Computed values

r²SCAN gives tetragonal Y$_{2}$Ru$_{5}$Ga$_{9}$ [#139] a cell volume V of 503.7 Å³, a number of formula units Z of 2 and a volume per atom of 15.74 Å³. r²SCAN gives rhombohedral Ni$_{2}$Se$_{3}$ [#167] a cell volume V (hexagonal axes, Z = 6) of 520.5 Å³ and a volume per atom of 17.35 Å³. r2SCAN+rVV10 predicts that orthorhombic Cs$_{3}$ZrTeBr$_{5}$ [#65] has a cell volume V of 1636 Å³ and a number of formula units Z of 4. rev-vdW-DF2 predicts that rhombohedral Bi$_{3}$Ir$_{2}$I$_{3}$ [#155] has a cell volume V (hexagonal axes, Z = 3) of 687.8 Å³. r²SCAN gives MgCoIrS4 [Imma] a cell volume V (28 atoms) of 493.9 Å³. PBE gives orthorhombic thallium cadmium chloride [#62] a cell volume V (Z = 4) of 566.0 Å³ and a volume per atom of 28.30 Å³. SevenNet-0+D3(BJ) (machine-learned potential) gives orthorhombic AlInO$_{2}$Cl$_{2}$ [#25] a cell volume V of 105.6 Å³ and a number of formula units Z of 1. r²SCAN gives tetragonal LiMn$_{2}$NI$_{2}$ [#107] a cell volume V of 274.7 Å³ and a number of formula units Z of 2.